Simulation summary

LaIn3 [Pm-3m] / r2SCAN / energy above the convex hull 10 meV atom⁻¹ / energy of cohesion 3.37 eV/atom / DOS at the Fermi level 0.58 per eV per atom / Sommerfeld parameter γ from the bare DOS at EF 5.44 mJ/(mol K²) / crystal density 7.41 g/cm^3 [measured: Sommerfeld coefficient = 6.28 mJ/(mol K²) (AuCu3 type)]
YZn3 [Pnma] / r2SCAN / energy above the convex hull 0.0 meV atom⁻¹ / energy of cohesion 2.54 eV/atom / DOS at the Fermi level 0.42 per eV per atom / Sommerfeld parameter γ from the bare DOS at EF 4.00 mJ/(mol K²) / crystal density 6.56 g/cm^3
PdTi4S8 [C2/m] / r2SCAN / energy above the convex hull 0.0 meV atom⁻¹ / energy of cohesion 4.99 eV/atom / DOS at the Fermi level 0.20 per eV per atom / Sommerfeld parameter γ from the bare DOS at EF 6.0 mJ/(mol K²) / crystal density 3.83 g/cm^3
SrZnBi2 [I4/mmm] / r2SCAN+rVV10 / energy above the convex hull 18 meV atom⁻¹ / energy of cohesion 2.72 eV/atom / DOS at the Fermi level 0.16 per eV per atom / Sommerfeld parameter γ from the bare DOS at EF 1.48 mJ/(mol K²) / crystal density 8.10 g/cm^3 / DFT+SOC formation energy -0.530 eV/atom
La6Sb3AsP2 [C2/m] / r2SCAN+rVV10 / energy above the convex hull 26 meV atom⁻¹ / energy of cohesion 5.31 eV/atom / DOS at the Fermi level 0.07 per eV per atom / Sommerfeld parameter γ from the bare DOS at EF 2.0 mJ/(mol K²) / crystal density 5.89 g/cm^3 / DFT+SOC formation energy -1.650 eV/atom
Ni3Cu [P63/mmc] / r2SCAN / energy above the convex hull 67 meV atom⁻¹ / energy of cohesion 4.40 eV/atom / DOS at the Fermi level 0.76 per eV per atom / Sommerfeld parameter γ from the bare DOS at EF 7.16 mJ/(mol K²) / crystal density 9.27 g/cm^3
SrCa2Mg2Ga2 [R-3m] / r2SCAN / energy above the convex hull 46 meV atom⁻¹ / energy of cohesion 2.46 eV/atom / DOS at the Fermi level 0.32 per eV per atom / Sommerfeld parameter γ from the bare DOS at EF 5.25 mJ/(mol K²) / crystal density 2.97 g/cm^3
Sr3In3Ga2 [Cmcm] / r2SCAN / energy above the convex hull 28 meV atom⁻¹ / energy of cohesion 2.85 eV/atom / DOS at the Fermi level 0.25 per eV per atom / Sommerfeld parameter γ from the bare DOS at EF 4.80 mJ/(mol K²) / crystal density 5.38 g/cm^3